DFT results

[r²SCAN] YMg6Cu6 (No. 71): Vzz at the Y nucleus = -1.55 ×10²¹ V/m², Y-site field-gradient asymmetry parameter = 0.78
[r2SCAN+rVV10] Pm-3m CsPbBr3(100) on Fm-3m PbS(100): interfacial work of separation = 0.500 J/m^2, shortest interatomic distance across the interface = 2.92 Å, interfacial dipole shift = 0.527 eV
[HSE06 with spin–orbit coupling] GaSb/InAs on In0.75Ga0.25As(001): conduction band offset of InAs with respect to GaSb = -1.02 eV, valence band offset of GaSb with respect to InAs = 0.647 eV, theoretical Eg(GaSb) = 0.690 eV, theoretical Eg(InAs) = 0.316 eV [experiment: the interface of GaSb with InAs: valence band offset 0.51 eV (GaSb's edge is the higher); the interface of InAs with GaSb: conduction band offset 0.88 eV (GaSb's edge is the higher, 300 K)]
[r2SCAN with spin–orbit coupling] silver metaniobate (AgNbO3) (No. 63), hole carriers (remark: The undoped crystal's own electrons and holes change the coefficient by 10 μV/K or more up to 10¹⁸ per cm³ at 900 K, and the second set's often at heavier doping and lower temperature too. Those values hang on the gap, and on giving electrons and holes the same relaxation time. r2SCAN usually makes a gap too narrow. HSE06 gives these bands a gap of 2.36 eV): thermopower at 600 K for a doping level of 1e+18 cm⁻³ = 798 μV/K, thermopower at 600 K for a doping level of 1e+19 cm⁻³ = 600 μV/K, thermopower at 600 K for a doping level of 1e+20 cm⁻³ = 405 μV/K, thermopower at 600 K for a doping level of 1e+21 cm⁻³ = 229 μV/K
[MACE-MPA-0 (machine-learned potential)] TiAgAl (No. 194), in the unit cell of TiPdAl (remark: without LO-TO splitting): top zone-centre optical mode = 324 cm-1
[r²SCAN] rubidium hexatitanate (Rb2Ti6O13) (No. 12), at a temperature of 300 K: phonon thermal conductivity (κph) = 4.1 W/m-K, isotopically pure κph = 4.2 W/m-K, lattice thermal conductivity at a grain size of 100 nm = 3.2 W/m-K, thermal diffusivity due to phonons = 1.7 mm²/s, CV = 2.42 MJ/(m³ K), heat-capacity-weighted anharmonic phonon linewidth as a percentage of frequency = 2.9
[r²SCAN] SrCu2BSe4 (I-42m): volume-normalized absorption cross section of a small nanosphere in water (400–700 nm) = 4.1 μm²/μm³, volume-normalized absorption cross section of a small nanosphere in water (700–1350 nm) = 12 μm²/μm³
[PET-OMat-S (machine-learned potential)] VCu4 (No. 12) (remark: not the ground state): heat of formation = 0.1 eV atom⁻¹
[r²SCAN] ThPa2Fe (Cmcm): average QTAIM charge of Th = 0.74 e, average QTAIM charge of Pa = 0.22 e, average QTAIM charge of Fe = -1.18 e
[r2SCAN+rVV10 with HSE06 band edges] orthorhombic BaI2(100) deposited on monoclinic BiVO4(010): valence band offset of BaI2 with respect to BiVO4 = 1.29 eV, conduction band offset of BaI2 with respect to BiVO4 = 2.05 eV
[r2SCAN+rVV10 shifted to the HSE06 gap] Rb3TiSe3 (No. 12): theoretical E_onset − Eg = 0.09 eV, lowest photon energy with direct absorption coefficient α_dir ≥ 10 μm⁻¹ = 3.37 eV, direct absorption coefficient at 589 nm = 1.6 per μm, limiting efficiency of a 0.5-micrometre-thick solar cell based on the direct absorption spectrum = 18.7 %
[r²SCAN] Cu2Cr3HfS8 (Pmna), at 600 K: frequency ω at which the normalized cumulative κL reaches 50% = 37 cm-1, frequency ω at which the normalized cumulative κL reaches 90% = 95 cm-1
[HSE06] Mo8Ni (No. 139), in the unit cell of V8Ni: electronic density of states near the Fermi level (within about 0.2 eV) = 0.590 states/eV per atom
[r2SCAN+rVV10] Ba3Pd4Sb4 (No. 47): ε1 at 633 nm = 3.6, ε″(633 nm) = 8.9
[r2SCAN with HSE06's shift] glassy In2O3-GeO2-Al2O3-SnO2 (38.5 mol% GeO2, 7.7 mol% SnO2 and 6.2 mol% Al2O3, balance In2O3) (remark: a learned potential made the glass): n at 633 nm = 2.004
[r²SCAN] Y2AuSn (Amm2): avg. Im ε_inter for λ from 800 to 2500 nm = 21